{"formula": "AgRhSnS4", "sg": "Imma", "xc": "r²SCAN", "electron mass (along b) [m_e]": 0.27, "electron mass (along c) [m_e]": 0.47, "electron mass (along a) [m_e]": 0.47}
{"formula": "Bi2Te3(0001) [R-3m]/TlInTe2(100) [I4/mcm] interface", "xc": "r2SCAN+rVV10 with HSE06 band edges", "valence offset (film less substrate) [eV]": 0.260, "conduction offset (film less substrate) [eV]": -0.391}
{"formula": "HfCu3S4", "sg": "P-43m", "xc": "PBEsol+SOC", "theoretical band gap [eV]": 0.0}
{"formula": "La6Zn5Si", "sg": "Cmmm", "xc": "r²SCAN", "permittivity at 633 nm (ε1)": -6.3, "permittivity at 633 nm (ε2)": 22}
{"formula": "bismuth tungsten oxide", "sg": "Cmc2_1", "case": "hole carriers", "xc": "r2SCAN + SOC", "Seebeck coefficient at 300 K (doping 1e+18 per cm³) [μV/K]": 714, "Seebeck coefficient at 300 K (doping 1e+19 per cm³) [μV/K]": 516, "Seebeck coefficient at 300 K (doping 1e+20 per cm³) [μV/K]": 319, "Seebeck coefficient at 300 K (doping 1e+21 per cm³) [μV/K]": 139}
{"formula": "Li4BeH6", "sg": "Cc", "xc": "r²SCAN", "electron mass (at 2° from [101]) [m_e]": 1.1, "electron mass (at 3° from [10−1]) [m_e]": 1.5, "electron mass (along b) [m_e]": 1.6}
{"formula": "HoCuS2", "sg": "Pnma", "case": "Cu on the Ho site", "xc": "DD-RSH-CAM", "remark": "further charges may be stable; 4f levels left out", "transition level above valence band (-1/-2) [eV]": 1.53, "transition level below conduction band (-1/-2) [eV]": 1.50}
{"formula": "MnPd6Pt2", "sg": "C2/m", "xc": "r²SCAN", "theoretical band gap [eV]": 0.0}
{"formula": "MnVO4", "sg": "Imma", "xc": "r2SCAN+U", "vibrational free energy (50 K) [meV/atom]": 76, "vibrational free energy (100 K) [meV/atom]": 75, "vibrational free energy (200 K) [meV/atom]": 68, "vibrational free energy (298 K) [meV/atom]": 55, "vibrational free energy (600 K) [meV/atom]": -21, "vibrational free energy (1000 K) [meV/atom]": -175}
{"formula": "Cu2FeGeS4", "sg": "Pmn2_1", "xc": "r2SCAN shifted to the HSE06 gap", "theoretical onset above band gap [eV]": 0.00, "onset of direct absorption at 10 per μm [eV]": 2.20, "direct absorption at 589 nm [per μm]": 4.4, "efficiency of an ideal solar cell 0.5 μm thick by direct absorption [%]": 21.1}
{"formula": "Ba2CuMn2F14", "sg": "C2/c", "xc": "r2SCAN+U", "distance to the next valence band of its spin [eV]": 0.00, "distance to the valence top of the other spin [eV]": 0.63}
{"formula": "ordered MgIn0.5Ga2.5", "sg": "Pbam", "xc": "r²SCAN", "electrons per atom (filled shells, In 5s)": 1.2, "band centre from the Fermi level (filled shells, In 5s) [eV]": -5.36, "electrons per atom (filled shells, In 5p)": 2.1, "band centre from the Fermi level (filled shells, In 5p) [eV]": -4.08, "electrons per atom (filled shells, Ga 4s)": 1.3, "band centre from the Fermi level (filled shells, Ga 4s) [eV]": -5.60}
{"formula": "MnRuZn2", "sg": "I4/mmm", "xc": "r²SCAN", "interband ε2 (3 eV)": 15, "interband ε2 (5 eV)": 6.5}
{"formula": "2H-SnS2", "sg": "P-3m1", "xc": "DD-r2SCANH with spin-orbit coupling", "excess of the least direct gap over the band gap by DD-r2SCANH [eV]": 0.69}
{"formula": "cubic trisodium bismuthide", "case": "electrons in the conduction band", "xc": "HSE06 + SOC", "Seebeck coefficient at 600 K (doping 1e+18 per cm³) [μV/K]": -72, "Seebeck coefficient at 600 K (doping 1e+19 per cm³) [μV/K]": -98, "Seebeck coefficient at 600 K (doping 1e+20 per cm³) [μV/K]": -99}
{"formula": "NaSnF5", "sg": "C2/c", "xc": "r2SCAN + SOC", "valence spin splitting [meV]": 0.00, "valence spin splitting coefficient α [eV Å]": 0.00, "conduction spin splitting [meV]": 0.00, "conduction spin splitting coefficient α [eV Å]": 0.00}
{"formula": "SrMg2PtGa", "sg": "I4mm", "xc": "PBEsol", "formation energy [eV per atom]": -0.5}
{"formula": "iridium(III) fluoride", "sg": "R-3c", "case": "self-trapped electron polaron", "xc": "r²SCAN", "trapping energy [eV]": 0.17, "level below conduction band [eV]": 0.72, "distortion energy [eV]": 0.55}
{"formula": "SrUF6", "sg": "Fm-3m", "xc": "r2SCAN+U", "energy above hull [meV/atom]": 98, "density [g/cm³]": 3.73}
{"formula": "Cs2HgIn2Cl6", "sg": "P-1", "xc": "r2SCAN+rVV10", "mean Bader basin volume (Cs) [Å³]": 38.6, "mean Bader basin volume (Hg) [Å³]": 43.4, "mean Bader basin volume (In) [Å³]": 23.4, "mean Bader basin volume (Cl) [Å³]": 35.0}
{"formula": "Sr2VO4Cl", "sg": "Pbcm", "case": "(010) surface, ending in Sr over 2 O, from the bulk band edges", "xc": "r²SCAN", "surface electron affinity [eV]": 2.2}
{"formula": "Rb2Sr2(CO3)3", "sg": "I213", "xc": "r²SCAN", "electron Frohlich coupling": 4.45, "electron polaron binding [meV]": 179, "electron polaron mass [m_e]": 2.0, "hole Frohlich coupling": 15.7, "mean longitudinal polar phonon [meV]": 38}
{"formula": "Sr2CaBN3", "sg": "P4/mmm", "case": "electrons in the conduction band", "xc": "r2SCAN + SOC", "highest power factor over relaxation time (300 K) [×10¹⁰ W/(m K² s)]": 2.6, "highest power factor over relaxation time (600 K) [×10¹⁰ W/(m K² s)]": 15, "highest power factor over relaxation time (900 K) [×10¹⁰ W/(m K² s)]": 45}
{"formula": "ZrSc3Mo6Cr2", "sg": "R3m", "xc": "r²SCAN", "lowest optical phonon at the zone centre (negative if imaginary) [cm⁻¹]": 89.47}
{"formula": "HfSnSi2O7", "sg": "C2", "case": "Nb dopant on a Hf site", "xc": "DD-RSH-CAM", "transition level above valence band (+1/0) [eV]": 2.16, "transition level below conduction band (+1/0) [eV]": 3.03, "transition level above valence band (0/-1) [eV]": 2.97, "transition level below conduction band (0/-1) [eV]": 2.21, "transition level above valence band (-1/-2) [eV]": 4.02, "transition level below conduction band (-1/-2) [eV]": 1.16}
{"formula": "ZrTi2ZnN", "sg": "P4/mmm", "xc": "r²SCAN", "mean spins with what they induce (Ti) [μB]": 0.48}
{"formula": "Tl2PbCu(NO2)6", "sg": "Fmmm", "xc": "r²SCAN", "nearest neighbours (N–O) [Å]": 1.24, "nearest neighbours (Cu–N) [Å]": 2.03, "nearest neighbours (Pb–O) [Å]": 2.76, "nearest neighbours (Tl–O) [Å]": 3.07}
{"formula": "Cu2Au8Al", "sg": "C2/m", "xc": "r²SCAN", "electrons per atom (filled shells, Cu 3d)": 9.8, "band centre from the Fermi level (filled shells, Cu 3d) [eV]": -2.38, "electrons per atom (filled shells, Au 5d)": 9.7, "band centre from the Fermi level (filled shells, Au 5d) [eV]": -4.70, "electrons per atom (filled shells, Al 3p)": 2.4, "band centre from the Fermi level (filled shells, Al 3p) [eV]": -4.64}
{"formula": "Ce3NiPt2Pb2Sn", "sg": "Amm2", "xc": "r²SCAN", "site moments (Ni) [μB]": 0.04}
{"formula": "ZrNbTi2N4", "sg": "Pmm2", "xc": "PBEsol", "phonon-limited resistivity at 300 K [μΩ cm]": 24}
{"formula": "AgScSe2", "sg": "P-3m1", "case": "holes", "xc": "r2SCAN + SOC", "remark": "The undoped crystal's own electrons and holes change the coefficient by 10 μV/K or more up to 10¹⁸ per cm³ at 900 K, and the second set's often at heavier doping and lower temperature too. Those values hang on the gap, and on giving electrons and holes the same relaxation time. r2SCAN usually makes a gap too narrow. HSE06 gives these bands a gap of 1.38 eV", "Seebeck coefficient at 900 K (doping 1e+18 per cm³) [μV/K]": 482, "Seebeck coefficient at 900 K (doping 1e+19 per cm³) [μV/K]": 430, "Seebeck coefficient at 900 K (doping 1e+20 per cm³) [μV/K]": 274, "Seebeck coefficient at 900 K (doping 1e+21 per cm³) [μV/K]": 154}
{"formula": "CrSnSbO6", "sg": "P-31c", "xc": "r2SCAN+U", "shear modulus [GPa]": 113, "Young's modulus [GPa]": 287, "Poisson ratio": 0.27, "density [g/cm³]": 6.49, "hydrostatic bulk modulus [GPa]": 207, "universal anisotropy index": 0.27}